Calculations on Bi2Se5 (P-3) with r²SCAN+rVV10 yield a total magnetic moment of 0.00 μB/formula unit. Calculations on DyTcB2 (Pnma) with r²SCAN (remark: 4f moments left out) yield a magnetic moment per formula unit of 0.00 μB. With r²SCAN, we obtain for Zr7N9 (C2/m) a magnetic moment of 0.00 μB per formula unit. Calculations on BaCaMn4Sb4 (Pm) with HSE (remark: another spin order may be lower) yield a magnetic moment of 15.84 μB/formula unit. With r²SCAN+rVV10, we obtain for Mg2(CH2O2N)(BO3) (Ama2) a total magnetic moment per formula unit of 0.00 μB. With N12, we obtain for MgMn5SSe5 (Cm) (remark: not the ground state) a total magnetic moment per formula unit of 18.65 μB. With r²SCAN+rVV10, we obtain for YPtBi (F-43m) a total magnetic moment per formula unit of 0.00 μB. With r²SCAN, we obtain for V5B12 (C2/m) a total magnetic moment of 0.00 μB per formula unit. Calculations on Fe15Ge8O36 (P-1) with r²SCAN+U yield a total magnetic moment of 0.00 μB/formula unit. With r²SCAN+rVV10, we obtain for CdAlCrS4 (Imma) (remark: another spin order may be lower) a magnetic moment per formula unit of 3.00 μB. Calculations on C15 TmPt2 with OFR2 (remark: 4f moments left out) yield a magnetic moment per formula unit of 0.00 μB. Calculations on Ca12Fe3Al4Zr8SbSi4O48 (C2) with r²SCAN+U (remark: the magnetic order is undecided) yield a total spin moment of 0.00 μB per formula unit. With r²SCAN, we obtain for Sc3Hf7C9 (R-3m) (remark: the magnetic order is undecided) a total spin moment of 0.34 μB per formula unit. With rev-vdW-DF2, we obtain for PdGa8Ge3Br32 (C2/m) a magnetic moment of 2.00 μB/formula unit. Calculations on Mn9Ag2CuO16 (C222) with r²SCAN (remark: another spin order may be lower) yield a total spin moment of 33.99 μB per formula unit. With r²SCAN, we obtain for La5S8I15 (P1) a net magnetic moment of 0.00 μB/formula unit.